DFT results

| compound | space group | case | measured | method | result |
|---|---|---|---|---|---|
| WV | Pm-3m, No. 221 | - | - | r2SCAN, harmonic | ratio of upper to lower edge energy of the lowest-energy phonon gap with the r2SCAN meta-GGA (taken as 1 if gapless) 1.05; r2SCAN ZPE 38.2 meV atom⁻¹; vibrational entropy S<sub>vib</sub> at 298 K (r2SCAN) 57.2 J/(mol K) |
| Zr<sub>3</sub>Nd<sub>2</sub>O<sub>9</sub> | P-1, No. 2 | - | - | r2SCAN, harmonic | ratio of upper to lower edge energy of the lowest-energy phonon gap with the r2SCAN meta-GGA (taken as 1 if gapless) 1; r2SCAN ZPE 62.2 meV atom⁻¹; vibrational entropy S<sub>vib</sub> at 298 K (r2SCAN) 286 J/(mol K) |
| NiCoV<sub>6</sub> | Pm-3, No. 200 | - | - | r2SCAN, harmonic | ratio of upper to lower edge energy of the lowest-energy phonon gap with the r2SCAN meta-GGA (taken as 1 if gapless) 1; r2SCAN ZPE 41.6 meV atom⁻¹; vibrational entropy S<sub>vib</sub> at 298 K (r2SCAN) 202.4 J/(mol K) |
| Co<sub>2</sub>P | Fm-3m, No. 225 | - | Co2P (rhomb, Pnma): standard entropy = 77.4 J/(mol K) (298 K) | r2SCAN, harmonic | ratio of upper to lower edge energy of the lowest-energy phonon gap with the r2SCAN meta-GGA (taken as 1 if gapless) 1.29; r2SCAN ZPE 54.1 meV atom⁻¹; vibrational entropy S<sub>vib</sub> at 298 K (r2SCAN) 61.2 J/(mol K); harmonic vibrational heat capacity per unit volume at 298 K calculated with r2SCAN 3.14 MJ/(m³·K) |
| IrNd<sub>2</sub> | Pnma, No. 62 | - | - | r2SCAN, harmonic | ratio of upper to lower edge energy of the lowest-energy phonon gap with the r2SCAN meta-GGA (taken as 1 if gapless) 1; r2SCAN ZPE 17.2 meV atom⁻¹; vibrational entropy S<sub>vib</sub> at 298 K (r2SCAN) 142.5 J/(mol K) |
| V3P5 | Cm | - | - | r2SCAN, harmonic | ratio of upper to lower edge energy of the lowest-energy phonon gap with the r2SCAN meta-GGA (taken as 1 if gapless) 1; r2SCAN ZPE 57.1 meV atom⁻¹; vibrational entropy S<sub>vib</sub> at 298 K (r2SCAN) 148.0 J/(mol K) |
| Cd3I2 | C2/m | - | - | r2SCAN+D4, harmonic | ratio of upper to lower edge energy of the lowest-energy phonon gap with the r2SCAN meta-GGA (taken as 1 if gapless) 1.23; r2SCAN ZPE 13.1 meV atom⁻¹; vibrational entropy S<sub>vib</sub> at 298 K (r2SCAN) 285.0 J/(mol K) |
| SiO<sub>2</sub> | I-42d, No. 122 | element: O | SiO2 (alpha quartz, P3121): standard entropy = 41.84 J/(mol K) | r2SCAN, harmonic | ratio of upper to lower edge energy of the lowest-energy phonon gap with the r2SCAN meta-GGA (taken as 1 if gapless) 1.07; r2SCAN ZPE 105.6 meV atom⁻¹; vibrational entropy S<sub>vib</sub> at 298 K (r2SCAN) 41.7 J/(mol K); oxygen phonon band centre ω<sub>av</sub> (r2SCAN) 545 cm⁻¹; r²SCAN average force constant of oxygen 420 N/m; RMS displacement of O along one axis at 0 K (r2SCAN) 0.0611 Å |
| Hf<sub>3</sub>Se<sub>2</sub> | P6<sub>3</sub>/mmc, No. 194 | - | - | r2SCAN+rVV10, harmonic | ratio of upper to lower edge energy of the lowest-energy phonon gap with the r2SCAN meta-GGA (taken as 1 if gapless) 1; r2SCAN ZPE 28.6 meV atom⁻¹; vibrational entropy S<sub>vib</sub> at 298 K (r2SCAN) 173.5 J/(mol K) |
| dolomite (CaMgC<sub>2</sub>O<sub>6</sub>) | - | - | standard entropy = 155 J/(mol K) (hexagonal) | r2SCAN, harmonic | ratio of upper to lower edge energy of the lowest-energy phonon gap with the r2SCAN meta-GGA (taken as 1 if gapless) 1.57; r2SCAN ZPE 106.3 meV atom⁻¹; vibrational entropy S<sub>vib</sub> at 298 K (r2SCAN) 154 J/(mol K) |
| Al<sub>2</sub>SrSb<sub>2</sub>O<sub>7</sub> | R32, No. 155 | - | - | r2SCAN, harmonic | ratio of upper to lower edge energy of the lowest-energy phonon gap with the r2SCAN meta-GGA (taken as 1 if gapless) 1.15; r2SCAN ZPE 70.6 meV atom⁻¹; vibrational entropy S<sub>vib</sub> at 298 K (r2SCAN) 257 J/(mol K) |
| alpha-GaAgO<sub>2</sub> | - | - | - | r2SCAN, harmonic | ratio of upper to lower edge energy of the lowest-energy phonon gap with the r2SCAN meta-GGA (taken as 1 if gapless) 1.03; r2SCAN ZPE 60.4 meV atom⁻¹; vibrational entropy S<sub>vib</sub> at 298 K (r2SCAN) 88.0 J/(mol K) |
| AlTa<sub>3</sub>C<sub>2</sub> MAX phase | - | - | - | r2SCAN, harmonic | ratio of upper to lower edge energy of the lowest-energy phonon gap with the r2SCAN meta-GGA (taken as 1 if gapless) 1.21; r2SCAN ZPE 63.0 meV atom⁻¹; vibrational entropy S<sub>vib</sub> at 298 K (r2SCAN) 132.0 J/(mol K) |
| cotunnite HfO<sub>2</sub> | Pnma, No. 62 | - | HfO2 (monoclinic, P21/c): standard entropy = 59.4 J/(mol K) (298 K) | r2SCAN, harmonic | ratio of upper to lower edge energy of the lowest-energy phonon gap with the r2SCAN meta-GGA (taken as 1 if gapless) 1; r2SCAN ZPE 70.0 meV atom⁻¹; vibrational entropy S<sub>vib</sub> at 298 K (r2SCAN) 55.8 J/(mol K); harmonic vibrational heat capacity per unit volume at 298 K calculated with r2SCAN 3.11 MJ/(m³·K) |
| BiIn<sub>2</sub>As | I-42d, No. 122 | - | - | r2SCAN+rVV10, harmonic | ratio of upper to lower edge energy of the lowest-energy phonon gap with the r2SCAN meta-GGA (taken as 1 if gapless) 1.2; r2SCAN ZPE 22.1 meV atom⁻¹; vibrational entropy S<sub>vib</sub> at 298 K (r2SCAN) 177.6 J/(mol K) |
| PdRuAs<sub>6</sub> | Pn-3, No. 201 | - | - | r2SCAN, harmonic | ratio of upper to lower edge energy of the lowest-energy phonon gap with the r2SCAN meta-GGA (taken as 1 if gapless) 1; r2SCAN ZPE 36.0 meV atom⁻¹; vibrational entropy S<sub>vib</sub> at 298 K (r2SCAN) 233.6 J/(mol K) |